Computed values

We ran PBEsol on Zn₂SSe (I4̄2d) and found that its unit cell volume is 332.1 Å³, its number of atoms in the cell is 16 and its volume per atom is 20.76 Å³. When Mg₄InSn (P4/mmm) is calculated with r2SCAN, the cell volume V (6 atoms) is 155.5 Å³ and the volume per atom is 25.91 Å³. We ran r2SCAN on TaNb4Mn5 (P4/mmm) and found that its unit cell volume is 141.8 Å³ and its number of atoms in the cell is 10. We ran PET-MAD-S 1.6 (machine-learned potential) on LiNbS₃ (R3c) and found that its unit-cell volume (hexagonal axes, 30 atoms) is 581.0 Å³ and its volume per atom is 19.37 Å³. When Hf₂Te₃Se (Cm) is calculated with rVV10, the volume of the conventional unit cell is 362.3 Å³ and the number of formula units Z is 2. We ran r2SCAN on ZrN (P63/mmc) and found that its unit-cell volume is 96.64 Å³ and its number of atoms in the cell is 8. When Pt₈Si (Cmmm) is calculated with r2SCAN, the cell volume V (18 atoms) is 277.0 Å³. When Pb₄ZnS₄Se (R3m) is calculated with r2SCAN, the unit cell volume (hexagonal axes) is 954.6 Å³ and the number of atoms in the cell is 30. We ran PBE on wurtzite zinc sulfide and found that its unit cell volume (4 atoms) is 80.89 Å³. We ran PBEsol on Sn₇GeS₂Se₄Te₂ (I4mm) and found that its unit-cell volume is 858.3 Å³ and its number of formula units Z is 2. We ran r2SCAN on Ta₃Mo₃BP₂ (P6̄2m) and found that its cell volume (9 atoms) is 126.4 Å³. We ran PBEsol on Ba₂WTiO₆ (Fm3̄m) and found that its volume of the conventional unit cell is 511.1 Å³ and its number of formula units Z is 4. We ran MACE-MPA-0+D3(BJ) (machine-learned potential) on MgZnHfO₄ (Cm) and found that its volume of the unit cell (14 atoms) is 181.9 Å³ and its volume per atom is 13.00 Å³. When Ba₂Ga₇Ge (P4̄m2) is calculated with r2SCAN, the conventional cell volume is 225.2 Å³ and the number of atoms in the cell is 10. We ran MACE-MPA-0 (machine-learned potential) on Ru₅CoPd₃Pt (Pmm2) and found that its cell volume V (10 atoms) is 141.3 Å³. We ran PBEsol on hcp magnesium and found that its conventional cell volume (2 atoms) is 44.97 Å³ and its volume per atom is 22.48 Å³. We ran r2SCAN+rVV10 on RbYTe₂ (R3̄m) and found that its unit-cell volume (hexagonal axes, 12 atoms) is 443.4 Å³. We ran r2SCAN on silver nitrate (AgNO₃) (R3c) and found that its unit cell volume (hexagonal axes) is 377.1 Å³ and its number of formula units Z is 6. When Cu₂AlBSe₄ (I4̄) is calculated with PET-OMAD-S+D3(BJ) (machine-learned potential), the cell volume V is 292.7 Å³, the number of formula units Z is 2 and the volume per atom is 18.29 Å³. We ran r2SCAN on LaRh₃Si₂ (P6/mmm) and found that its volume of the unit cell is 99.66 Å³, its number of atoms in the cell is 6 and its volume per atom is 16.61 Å³. We ran r2SCAN+rVV10 on AgCuBr2 (P4/nmm) and found that its unit cell volume is 188.9 Å³ and its number of atoms in the cell is 8. We ran r2SCAN+U on BaYFe₄O₈ (P1) and found that its conventional cell volume is 195.3 Å³ and its number of atoms in the cell is 14. We ran r2SCAN+U on Bi₂NiScO₆ (Pc) and found that its unit cell volume is 249.0 Å³, its number of formula units Z is 2 and its volume per atom is 12.45 Å³. We ran PBEsol on Ra₂YInO₅ (Ima2) and found that its cell volume is 658.4 Å³ and its number of atoms in the cell is 36. We ran PBEsol on CdHgZn₂S₄ (C2) and found that its unit cell volume is 351.2 Å³ and its number of atoms in the cell is 16. We ran r2SCAN on La₂Zn₃Sn₃ (Pmmm) and found that its cell volume is 196.8 Å³, its number of atoms in the cell is 8 and its volume per atom is 24.60 Å³. When In₃Ga₂Sb₅ (C2) is calculated with SevenNet-l3i5 (machine-learned potential), the unit cell volume is 674.1 Å³, the number of atoms in the cell is 20 and the volume per atom is 33.71 Å³. We ran HSEsol on Ti3Ni2PdGe3 (Amm2) and found that its unit cell volume (18 atoms) is 249.3 Å³. We ran PBE on AlInPAs (R3m) and found that its unit cell volume (hexagonal axes) is 299.0 Å³ and its number of formula units Z is 3. When TiP₃N₆ (P2₁/c) is calculated with r2SCAN+rVV10, the cell volume V is 416.4 Å³, the number of formula units Z is 4 and the volume per atom is 10.41 Å³. When CoPd₂ZrO₆ (P1̄) is calculated with r2SCAN+U, the volume of the unit cell (20 atoms) is 228.0 Å³. We ran r2SCAN on K5AuI4 (C2/m) and found that its cell volume (20 atoms) is 863.5 Å³.